DFT-r2SCAN predicts that ZrNb2Pd9 (I4/mmm) has a plasma energy ħω_p of 4.10 eV, a r.m.s. Fermi speed of 5.32 ×10⁵ m/s, a λ × ρ0 of 16.8 ×10⁻¹⁶ Ω m², a minimum plasma frequency of 2.65 eV, a largest principal value of ωp of 4.65 eV and a resistivity × MFP along the best axis of 12.8 ×10⁻¹⁶ Ω m². r2SCAN+rVV10 predicts that F₆O₂Zn₂ (P2/c) has a plasma energy ħω_p of 0.52 eV, a r.m.s. Fermi speed of 1.17 ×10⁵ m/s, a λ × ρ0 of 236 ×10⁻¹⁶ Ω m², a minimum plasma frequency of 0.12 eV, a largest principal value of ωp of 0.87 eV and a resistivity × MFP along the best axis of 89.3 ×10⁻¹⁶ Ω m². DFT-r2SCAN predicts that Nb6VRh (Pm-3) has a plasma energy ħω_p of 3.94 eV, a r.m.s. Fermi speed of 3.15 ×10⁵ m/s, a λ × ρ0 of 10.8 ×10⁻¹⁶ Ω m² and a transport spin polarization of 16 %. DFT-r2SCAN predicts that Th7Rh3 (P63mc) has a plasma energy ħω_p of 2.06 eV, a r.m.s. Fermi speed of 2.03 ×10⁵ m/s, a λ × ρ0 of 25.6 ×10⁻¹⁶ Ω m², a minimum plasma frequency of 2.00 eV, a largest principal value of ωp of 2.18 eV and a resistivity × MFP along the best axis of 22.8 ×10⁻¹⁶ Ω m². DFT-r2SCAN predicts that SbScTi (I4/mmm) has a plasma energy ħω_p of 2.37 eV, a r.m.s. Fermi speed of 2.66 ×10⁵ m/s, a λ × ρ0 of 24.6 ×10⁻¹⁶ Ω m², a minimum plasma frequency of 1.93 eV, a largest principal value of ωp of 2.57 eV and a resistivity × MFP along the best axis of 21.1 ×10⁻¹⁶ Ω m². DFT-r2SCAN predicts that AgCoLa (C2/m) has a plasma energy ħω_p of 1.85 eV, a r.m.s. Fermi speed of 2.29 ×10⁵ m/s, a λ × ρ0 of 35.6 ×10⁻¹⁶ Ω m², a minimum plasma frequency of 1.53 eV, a largest principal value of ωp of 2.20 eV and a resistivity × MFP along the best axis of 26.1 ×10⁻¹⁶ Ω m². DFT-r2SCAN gives Ca2MgPd (P4/mmm) a plasma energy ħω_p of 5.36 eV, a r.m.s. Fermi speed of 6.46 ×10⁵ m/s, a λ × ρ0 of 12.5 ×10⁻¹⁶ Ω m², a minimum plasma frequency of 5.26 eV, a largest principal value of ωp of 5.54 eV and a resistivity × MFP along the best axis of 10.6 ×10⁻¹⁶ Ω m². r2SCAN+rVV10 gives Br₆SiY₄ (Pbam) a plasma energy ħω_p of 1.85 eV, a r.m.s. Fermi speed of 3.76 ×10⁵ m/s, a λ × ρ0 of 56.9 ×10⁻¹⁶ Ω m², a minimum plasma frequency of 0.42 eV, a largest principal value of ωp of 3.15 eV and a resistivity × MFP along the best axis of 20.0 ×10⁻¹⁶ Ω m². DFT-r2SCAN predicts that CCo₂CrGa (P4/mmm) has a plasma energy ħω_p of 3.51 eV, a r.m.s. Fermi speed of 2.89 ×10⁵ m/s, a λ × ρ0 of 13.1 ×10⁻¹⁶ Ω m², a minimum plasma frequency of 3.08 eV, a largest principal value of ωp of 4.25 eV and a resistivity × MFP along the best axis of 9.42 ×10⁻¹⁶ Ω m². DFT-r2SCAN gives Ga₉Sc₂Zn (P4/mmm) a plasma energy ħω_p of 6.16 eV, a r.m.s. Fermi speed of 7.97 ×10⁵ m/s, a λ × ρ0 of 11.1 ×10⁻¹⁶ Ω m², a minimum plasma frequency of 5.64 eV, a largest principal value of ωp of 6.40 eV and a resistivity × MFP along the best axis of 10.7 ×10⁻¹⁶ Ω m². DFT-r2SCAN gives CaP₂Rh₂ (P3̄m1) a plasma energy ħω_p of 5.26 eV, a r.m.s. Fermi speed of 5.88 ×10⁵ m/s, a λ × ρ0 of 11.1 ×10⁻¹⁶ Ω m², a minimum plasma frequency of 3.30 eV, a largest principal value of ωp of 6.01 eV and a resistivity × MFP along the best axis of 9.00 ×10⁻¹⁶ Ω m². DFT-r2SCAN predicts that Al₂Rh₁₃ (P1̄) has a plasma energy ħω_p of 3.26 eV, a r.m.s. Fermi speed of 2.36 ×10⁵ m/s, a λ × ρ0 of 12.3 ×10⁻¹⁶ Ω m², a minimum plasma frequency of 2.68 eV, a largest principal value of ωp of 3.94 eV and a resistivity × MFP along the best axis of 9.45 ×10⁻¹⁶ Ω m². DFT-r2SCAN gives HfMgPt₂ (Cmcm) a plasma energy ħω_p of 5.79 eV, a r.m.s. Fermi speed of 6.78 ×10⁵ m/s, a λ × ρ0 of 10.5 ×10⁻¹⁶ Ω m², a minimum plasma frequency of 5.69 eV, a largest principal value of ωp of 5.89 eV and a resistivity × MFP along the best axis of 10.2 ×10⁻¹⁶ Ω m². DFT-r2SCAN predicts that AuBaCaSr₂ (P4/mmm) has a plasma energy ħω_p of 2.59 eV, a r.m.s. Fermi speed of 3.74 ×10⁵ m/s, a λ × ρ0 of 31.1 ×10⁻¹⁶ Ω m², a minimum plasma frequency of 2.52 eV, a largest principal value of ωp of 2.73 eV and a resistivity × MFP along the best axis of 29.7 ×10⁻¹⁶ Ω m². DFT-r2SCAN gives BaFeGa₃ (Pm3̄m) a plasma energy ħω_p of 2.04 eV, a r.m.s. Fermi speed of 3.21 ×10⁵ m/s and a λ × ρ0 of 40.2 ×10⁻¹⁶ Ω m². DFT-r2SCAN predicts that Ca₂Ni₃Si₂ (C2/m) has a plasma energy ħω_p of 3.62 eV, a r.m.s. Fermi speed of 4.13 ×10⁵ m/s, a λ × ρ0 of 17.6 ×10⁻¹⁶ Ω m², a minimum plasma frequency of 1.39 eV, a largest principal value of ωp of 4.90 eV and a resistivity × MFP along the best axis of 10.5 ×10⁻¹⁶ Ω m². DFT-r2SCAN predicts that Ag₂BaGaMg (Imm2) has a plasma energy ħω_p of 4.28 eV, a r.m.s. Fermi speed of 5.68 ×10⁵ m/s, a λ × ρ0 of 16.8 ×10⁻¹⁶ Ω m², a minimum plasma frequency of 3.24 eV, a largest principal value of ωp of 5.01 eV and a resistivity × MFP along the best axis of 12.1 ×10⁻¹⁶ Ω m². DFT-r2SCAN predicts that CuGe₂Pd₈ (Immm) has a plasma energy ħω_p of 4.26 eV, a r.m.s. Fermi speed of 5.17 ×10⁵ m/s, a λ × ρ0 of 15.5 ×10⁻¹⁶ Ω m², a minimum plasma frequency of 3.92 eV, a largest principal value of ωp of 4.71 eV and a resistivity × MFP along the best axis of 13.8 ×10⁻¹⁶ Ω m². DFT-r2SCAN predicts that Al₈HoMn₄ (I4/mmm) has a plasma energy ħω_p of 2.60 eV, a r.m.s. Fermi speed of 3.70 ×10⁵ m/s, a λ × ρ0 of 28.3 ×10⁻¹⁶ Ω m², a minimum plasma frequency of 2.31 eV, a largest principal value of ωp of 3.11 eV and a resistivity × MFP along the best axis of 19.6 ×10⁻¹⁶ Ω m². DFT-r2SCAN gives Mg8PtAg2 (C2/m) a plasma energy ħω_p of 5.97 eV, a r.m.s. Fermi speed of 8.99 ×10⁵ m/s, a λ × ρ0 of 13.2 ×10⁻¹⁶ Ω m², a minimum plasma frequency of 5.22 eV, a largest principal value of ωp of 6.35 eV and a resistivity × MFP along the best axis of 12.0 ×10⁻¹⁶ Ω m². DFT-r2SCAN gives Ni₂Pt₉Rh (P4/mmm) a plasma energy ħω_p of 5.62 eV, a r.m.s. Fermi speed of 3.83 ×10⁵ m/s, a λ × ρ0 of 6.78 ×10⁻¹⁶ Ω m², a minimum plasma frequency of 5.10 eV, a largest principal value of ωp of 5.87 eV and a resistivity × MFP along the best axis of 6.33 ×10⁻¹⁶ Ω m². DFT-r2SCAN predicts that HgK₃Pb₄ (Pmmn) has a plasma energy ħω_p of 2.35 eV, a r.m.s. Fermi speed of 5.23 ×10⁵ m/s, a λ × ρ0 of 49.1 ×10⁻¹⁶ Ω m², a minimum plasma frequency of 0.96 eV, a largest principal value of ωp of 3.04 eV and a resistivity × MFP along the best axis of 34.6 ×10⁻¹⁶ Ω m². DFT-r2SCAN predicts that Pd₄Te (P4̄2₁c) has a plasma energy ħω_p of 2.67 eV, a r.m.s. Fermi speed of 3.41 ×10⁵ m/s, a λ × ρ0 of 24.8 ×10⁻¹⁶ Ω m², a minimum plasma frequency of 2.40 eV, a largest principal value of ωp of 2.80 eV and a resistivity × MFP along the best axis of 22.0 ×10⁻¹⁶ Ω m². DFT-r2SCAN predicts that Ba3Zn2Ga3 (Cmcm) has a plasma energy ħω_p of 2.74 eV, a r.m.s. Fermi speed of 3.84 ×10⁵ m/s, a λ × ρ0 of 27.2 ×10⁻¹⁶ Ω m², a minimum plasma frequency of 1.92 eV, a largest principal value of ωp of 3.51 eV and a resistivity × MFP along the best axis of 17.7 ×10⁻¹⁶ Ω m². DFT-r2SCAN predicts that Al₂Au₂CaSr (P3̄m1) has a plasma energy ħω_p of 4.98 eV, a r.m.s. Fermi speed of 6.62 ×10⁵ m/s, a λ × ρ0 of 14.3 ×10⁻¹⁶ Ω m², a minimum plasma frequency of 3.01 eV, a largest principal value of ωp of 5.72 eV and a resistivity × MFP along the best axis of 11.2 ×10⁻¹⁶ Ω m². DFT-r2SCAN gives U5Ge4 (P63/mcm) a plasma energy ħω_p of 1.58 eV, a r.m.s. Fermi speed of 1.66 ×10⁵ m/s, a λ × ρ0 of 43.2 ×10⁻¹⁶ Ω m², a minimum plasma frequency of 1.11 eV, a largest principal value of ωp of 2.23 eV and a resistivity × MFP along the best axis of 29.1 ×10⁻¹⁶ Ω m². DFT-r2SCAN gives Zr4GeC2Bi (P-6m2) a plasma energy ħω_p of 5.07 eV, a r.m.s. Fermi speed of 6.16 ×10⁵ m/s, a λ × ρ0 of 12.4 ×10⁻¹⁶ Ω m², a minimum plasma frequency of 2.72 eV, a largest principal value of ωp of 5.90 eV and a resistivity × MFP along the best axis of 9.28 ×10⁻¹⁶ Ω m². DFT-r2SCAN predicts that CaFe₂NP (Cmcm) has a plasma energy ħω_p of 0.73 eV, a r.m.s. Fermi speed of 1.91 ×10⁵ m/s, a λ × ρ0 of 206 ×10⁻¹⁶ Ω m², a minimum plasma frequency of 0.51 eV, a largest principal value of ωp of 0.95 eV and a resistivity × MFP along the best axis of 144 ×10⁻¹⁶ Ω m². DFT-r2SCAN predicts that Ca8RhPt2 (Cm) has a plasma energy ħω_p of 2.07 eV, a r.m.s. Fermi speed of 3.33 ×10⁵ m/s, a λ × ρ0 of 40.5 ×10⁻¹⁶ Ω m², a minimum plasma frequency of 1.84 eV, a largest principal value of ωp of 2.37 eV and a resistivity × MFP along the best axis of 30.6 ×10⁻¹⁶ Ω m². DFT-r2SCAN gives Y2Zn2Se (R-3m) a plasma energy ħω_p of 3.98 eV, a r.m.s. Fermi speed of 4.19 ×10⁵ m/s, a λ × ρ0 of 14.2 ×10⁻¹⁶ Ω m², a minimum plasma frequency of 3.45 eV, a largest principal value of ωp of 4.23 eV and a resistivity × MFP along the best axis of 13.0 ×10⁻¹⁶ Ω m². DFT-r2SCAN gives NbBeSi (Pnma) a plasma energy ħω_p of 4.16 eV, a r.m.s. Fermi speed of 4.87 ×10⁵ m/s, a λ × ρ0 of 14.6 ×10⁻¹⁶ Ω m², a minimum plasma frequency of 3.27 eV, a largest principal value of ωp of 4.66 eV and a resistivity × MFP along the best axis of 12.1 ×10⁻¹⁶ Ω m². r2SCAN+rVV10 gives CuIrTe₄ (C2/m) a plasma energy ħω_p of 3.83 eV, a r.m.s. Fermi speed of 5.97 ×10⁵ m/s, a λ × ρ0 of 21.9 ×10⁻¹⁶ Ω m², a minimum plasma frequency of 2.47 eV, a largest principal value of ωp of 4.52 eV and a resistivity × MFP along the best axis of 17.0 ×10⁻¹⁶ Ω m².